First-principles data

Mg1 Mn1 Te2 (space group P-4m2, no. 115) by the RPA on the spins' coupling (on r2SCAN+U's orbitals) → E_AFM − EFM (RPA) -27 meV per magnetic atom, superexchange interaction via one bridging anion in the random-phase approximation -6.8 meV